First-principles data

Calculations on Sn2Si4C5Ge [Cm] with PBEsol yield a volume of the conventional unit cell of 322.2 Å³, a number of atoms in the cell of 24 and a volume per atom of 13.43 Å³.
Calculations on Rb2MoO3(SeO3) [Pnma] with r2SCAN yield a cell volume (40 atoms) of 698.8 Å³.
Calculations on TiN [P6_3/mmc] with PBEsol yield a unit-cell volume of 112.7 Å³ and a number of atoms in the cell of 12.
With MACE-MPA-0 (machine-learned potential), we obtain for Sc2PtCoGa4 [Amm2] a cell volume V of 261.2 Å³ and a number of atoms in the cell of 16.
Calculations on TeAsCl [Cmc2_1] with r2SCAN+D3(BJ) yield a unit cell volume of 321.4 Å³ and a number of formula units Z of 4.
Calculations on K2CaZn2Te4 [C2/m] with LDA yield a unit-cell volume (18 atoms) of 539.5 Å³ and a volume per atom of 29.97 Å³.
With PBEsol, we obtain for PbCd3S4 [Cm] a unit cell volume (Z = 2) of 402.5 Å³ and a volume per atom of 25.15 Å³.
With PBEsol, we obtain for YGa4AlAs6 [P3m1] a cell volume V (Z = 1) of 290.4 Å³.
With r2SCAN, we obtain for NdNi2As2 [I4/mmm] a unit-cell volume of 166.4 Å³ and a number of atoms in the cell of 10.
Calculations on InAl4PAs4 [Imm2] with r2SCAN yield a conventional cell volume (20 atoms) of 467.9 Å³.
With r2SCAN, we obtain for PbNd3Sn3TaO14 [P3_121] a volume of the unit cell (66 atoms) of 905.5 Å³ and a volume per atom of 13.72 Å³.
Calculations on Pb3PtS7Te [R3m] with HSE06 yield a cell volume V (hexagonal axes) of 975.7 Å³, a number of atoms in the cell of 36 and a volume per atom of 27.10 Å³.
Calculations on Ti4GaGeN2 [P-6m2] with PBEsol yield a volume of the unit cell of 100.5 Å³, a number of atoms in the cell of 8 and a volume per atom of 12.56 Å³.
Calculations on Ca2ZnAs2 [Cmc2_1] with r2SCAN yield a unit-cell volume (20 atoms) of 474.3 Å³.
Calculations on ZrTaMo2 [Fm-3m] with TM yield a volume of the conventional unit cell of 277.9 Å³, a number of formula units Z of 4 and a volume per atom of 17.37 Å³.
With MACE-MPA-0 (machine-learned potential), we obtain for Si2N2O [Cmc2_1] a cell volume (20 atoms) of 243.9 Å³.
Calculations on Zr3Pd2CuAl3 [P-62m] with r2SCAN yield a cell volume of 155.9 Å³, a number of atoms in the cell of 9 and a volume per atom of 17.32 Å³.
With HSE06, we obtain for HfRu4Zn2Ge [P4/mmm] a cell volume (Z = 1) of 113.5 Å³.
Calculations on TiCu [R-3m] with PBEsol yield a volume of the conventional unit cell (hexagonal axes) of 83.00 Å³, a number of atoms in the cell of 6 and a volume per atom of 13.83 Å³.
Calculations on rutile TaO2 [P4_2/mnm] with PET-MAD-S 1.6 (machine-learned potential) yield a unit-cell volume (6 atoms) of 70.02 Å³.
With rev-vdW-DF2, we obtain for vacancy-ordered double perovskite Rb2SnBr6 a unit cell volume of 1206 Å³, a number of formula units Z of 4 and a volume per atom of 33.49 Å³.
Calculations on Bi7O5F11 [C2] with r2SCAN yield a unit-cell volume of 684.9 Å³ and a number of formula units Z of 2.
With r2SCAN, we obtain for Li2TcO3 [C2/m] a unit cell volume (24 atoms) of 214.1 Å³.
Calculations on ZrSi5N8 [Pm] with PET-OMAD-S (machine-learned potential) yield a unit-cell volume of 160.9 Å³ and a number of formula units Z of 1.